Calculated properties

r²SCAN+U predicts that trigonal FeGaIrO6 (P-31c, #163) (300 K) has a phononic part of the thermal conductivity of 6.2 W/mK, a lattice thermal conductivity κ_pure of isotopically pure material of 6.2 W/mK, a phonon thermal conductivity for a grain size of 100 nm of 4.2 W/mK, a phonon thermal diffusivity of 2.1 mm²/s, an isochoric heat capacity Cv of 2.98 MJ/(m³ K) and a heat-capacity-weighted anharmonic phonon linewidth as a percentage of frequency of 1.8.
r²SCAN+U predicts that monoclinic Ni(VO)2(PO4)2 (P2_1/c, #14) (600 K) has a phononic part of the thermal conductivity for heat flow along the crystallographic a axis of 3.9 W/mK, a lattice thermal conductivity κl in the b direction of 3.0 W/mK and a LTC along the c-axis of 2.5 W/mK.
r²SCAN+rVV10 gives monoclinic Cs2CeBr4Cl2 (C2/m, #12) (300 K) a phononic part of the thermal conductivity of 0.33 W/mK, a lattice thermal conductivity κ_pure of isotopically pure material of 0.34 W/mK, a phonon thermal conductivity for a grain size of 100 nm of 0.31 W/mK, a phonon thermal diffusivity of 0.29 mm²/s, an isochoric heat capacity Cv of 1.15 MJ/(m³ K) and a heat-capacity-weighted anharmonic phonon linewidth as a percentage of frequency of 7.5.
DFT (r2SCAN) predicts that hexagonal Sc5Si3 (P6_3/mcm, #193) (600 K) (remark: metallic, and in good metals electrons carry most of the heat; by r2SCAN, their part is 7.9 W/(m K) at 300 K; the lattice part leaves out scattering by electrons, so may be too high) has a phononic part of the thermal conductivity of 3.2 W/mK, a lattice thermal conductivity κ_pure of isotopically pure material of 3.2 W/mK, a phonon thermal conductivity for a grain size of 100 nm of 2.6 W/mK, a phonon thermal diffusivity of 1.6 mm²/s, an isochoric heat capacity Cv of 2.05 MJ/(m³ K) and a heat-capacity-weighted anharmonic phonon linewidth as a percentage of frequency of 2.9.
DFT (r2SCAN) predicts that Ni3Sn (P63/mmc) (at 600 K) (remark: metallic, and in good metals electrons carry most of the heat; by r2SCAN, their part is 64 W/(m K) at 300 K; the lattice part leaves out scattering by electrons, so may be too high) has a phononic part of the thermal conductivity of 3.3 W/mK, a lattice thermal conductivity κ_pure of isotopically pure material of 3.3 W/mK, a phonon thermal conductivity for a grain size of 100 nm of 2.8 W/mK, a phonon thermal diffusivity of 1.0 mm²/s, an isochoric heat capacity Cv of 3.25 MJ/(m³ K) and a heat-capacity-weighted anharmonic phonon linewidth as a percentage of frequency of 3.3.
r²SCAN+rVV10 gives orthorhombic PdS2 (600 K) a phononic part of the thermal conductivity for heat flow along the crystallographic a axis of 13 W/mK, a lattice thermal conductivity κl in the b direction of 15 W/mK and a LTC along the c-axis of 1.4 W/mK.
r²SCAN+U gives trigonal CoRhAsO6 (P-31c, #163) (600 K) a phononic part of the thermal conductivity of 6.7 W/mK, a lattice thermal conductivity κ_pure of isotopically pure material of 6.7 W/mK, a phonon thermal conductivity for a grain size of 100 nm of 5.0 W/mK, a phonon thermal diffusivity of 1.8 mm²/s, an isochoric heat capacity Cv of 3.70 MJ/(m³ K) and a heat-capacity-weighted anharmonic phonon linewidth as a percentage of frequency of 2.5.
DFT (r2SCAN) gives NbO2 (C2/m) (at 600 K) a phononic part of the thermal conductivity for heat flow along the crystallographic a axis of 4.8 W/mK, a lattice thermal conductivity κl in the b direction of 6.4 W/mK and a LTC along the c-axis of 4.4 W/mK.
DFT (r2SCAN) predicts that BaB5O7F3 (Cmc21) (at 300 K) has a phononic part of the thermal conductivity for heat flow along the crystallographic a axis of 1.3 W/mK, a lattice thermal conductivity κl in the b direction of 0.54 W/mK and a LTC along the c-axis of 1.6 W/mK.
DFT (r2SCAN) gives rhombohedral Pr4Si3S12 (R3c, #161) (300 K) a phononic part of the thermal conductivity of 0.56 W/mK, a lattice thermal conductivity κ_pure of isotopically pure material of 0.57 W/mK, a phonon thermal conductivity for a grain size of 100 nm of 0.52 W/mK, a phonon thermal diffusivity of 0.35 mm²/s, an isochoric heat capacity Cv of 1.60 MJ/(m³ K) and a heat-capacity-weighted anharmonic phonon linewidth as a percentage of frequency of 3.2.
DFT (r2SCAN) gives tetragonal SmPS4 (I4_1/acd, #142) (600 K) a phononic part of the thermal conductivity of 1.1 W/mK, a lattice thermal conductivity κ_pure of isotopically pure material of 1.1 W/mK, a phonon thermal conductivity for a grain size of 100 nm of 0.81 W/mK, a phonon thermal diffusivity of 0.63 mm²/s, an isochoric heat capacity Cv of 1.68 MJ/(m³ K) and a heat-capacity-weighted anharmonic phonon linewidth as a percentage of frequency of 5.7.
DFT (r2SCAN) gives La3Si2O8F (C2/c) (at 300 K) a phononic part of the thermal conductivity of 2.2 W/mK, a lattice thermal conductivity κ_pure of isotopically pure material of 2.2 W/mK, a phonon thermal conductivity for a grain size of 100 nm of 1.8 W/mK, a phonon thermal diffusivity of 1.0 mm²/s, an isochoric heat capacity Cv of 2.15 MJ/(m³ K) and a heat-capacity-weighted anharmonic phonon linewidth as a percentage of frequency of 2.8.